Computed values

FeRh3Pt2 (P4/mmm) was studied in DFT (r2SCAN), where its μ_0M equals 0.17 T and its spin polarization P at the Fermi energy equals 17 %.

Within DFT (LDA), Ba4Nb2O9 (P6_3/m) (remark: doubtful: it includes the strain energy of another functional's geometry) is found to have a formation energy from the elements of -3.2 eV per atom.

Within PBEsol+SOC, Sc4FeRu3 (Im-3m) is found to have a density of states within about 0.4 eV of the Fermi energy of 1.012 states/eV per atom, a largest local magnetic moment (spin contribution) of 1.663 μ_B, a largest orbital moment magnitude on any atom of 0.114 μ_B and a ΔE_mix vs. Pm-3m ScFe and Pm-3m ScRu of -2.364 meV atom⁻¹.

Within DFT (r2SCAN), BaIr4In2Ge4 (I-42m) is found to have a G of 83.8 GPa, an E of 210 GPa, a Poisson ratio (ν) of 0.25, a crystal density of 11 g cm⁻³, a bulk modulus −V(∂P/∂V) of 141 GPa and a universal anisotropy factor A_U of 0.14.

V2Nb2CN (P3m1) was studied in MACE-MPA-0 (machine-learned potential), where its elastic stiffness c44 equals 68.69 GPa, its Poisson's ratio (Voigt–Reuss–Hill average) equals 0.343, its longitudinal wave velocity of the polycrystalline aggregate equals 7.216 km s⁻¹, its polycrystalline transverse sound velocity equals 3.530 km s⁻¹ and its Θ_D (elastic) equals 511.1 K.

Within DFT (PBEsol), CaSb2SnO6 (R3) (shear strain of +1.5% between the [1-100] and [0001] directions) is found to have a total energy per atom referenced to zero strain of 0.228 meV atom⁻¹ and a shear stress τ of 0.307 GPa.

Within strained cells' levels (r²SCAN, without spin-orbit coupling), Mg2InSbN4 (Pmn2_1) is found to have an electron DP constant of 2.4 eV.

CrHf3Te8 (R-3m) was studied in r²SCAN+rVV10, where its d_NN(Cr–Te) equals 2.78 Å and its d_NN(Hf–Te) equals 2.87 Å.

Electrons in the conduction band of Ga4GeSb2Se (I-42m) was studied in r²SCAN+SOC (remark: The undoped crystal's own electrons and holes change the coefficient by 10 μV/K or more up to 10¹⁸ per cm³ at 600 K and up to 10¹⁹ at 900 K, and the second set's often at heavier doping and lower temperature too. Those values hang on the gap, and on giving electrons and holes the same relaxation time. r2SCAN usually makes a gap too narrow. HSE06 gives these bands a gap of 0.58 eV), where its thermopower at 900 K for a doping level of 1e+18 cm⁻³ equals -141 uV/K, its thermopower at 900 K for a doping level of 1e+19 cm⁻³ equals -212 uV/K and its thermopower at 900 K for a doping level of 1e+20 cm⁻³ equals -129 uV/K.

Sr4MnF10 (I4/m) was studied in hybrid DFT (HSE06), where its high-frequency dielectric constant ε_∞ equals 2.17, its index of refraction equals 1.47, its double refraction equals 0.001, its sub-bandgap reflectance equals 0.036 and its electronic polarizability α_e equals 15.2 Å³ per formula unit.

Within PBEsol+SOC, Y2HfN3 (Immm) is found to have a temperature coefficient of resistance (TCR) at 300 K of 0.47 % per K, a 77 K resistivity of 1.0 μΩ·cm, an electrical resistivity ρ at 300 K of a 8 nm wire oriented along the most favourable of the three axes of 27 μΩ·cm, an electronic mean free path λ at T = 300 K weighted by contribution to the current of 11 nm, a transport relaxation time τ_tr (Drude model, 300 K) of 12 fs and an electronic thermal conductivity from the Wiedemann–Franz law at 300 K of 50 W/(m·K).

Within r²SCAN+rVV10, PdV2Te6 (C2/m) is found to have a mean atoms-in-molecules (AIM) charge on Pd of -0.17 e, a mean atoms-in-molecules (AIM) charge on V of 1.11 e and a mean atoms-in-molecules (AIM) charge on Te of -0.34 e.